Computed values

CaNiSc4O8 in R3m by r2SCAN+U => distance to the next valence band of its spin 0.00 eV
V2SiO4 in Fd-3m, No. 227 by r2SCAN+U => distance to the next valence band of its spin 0.07 eV
Mn3SnBr8 in R-3m, No. 166 by r2SCAN+U+rVV10 => distance to the next valence band of its spin 0.06 eV
C4H4CuN4O6 in Pmna, No. 53 by r2SCAN+rVV10 => distance to the next valence band of its spin 0.00 eV
MgMn3I8 in R-3m by r2SCAN+U+rVV10 => distance to the next valence band of its spin 0.00 eV
Cs2NpS2Cl2 in I4/mmm, No. 139 by r2SCAN+rVV10 => distance to the next valence band of its spin 0.19 eV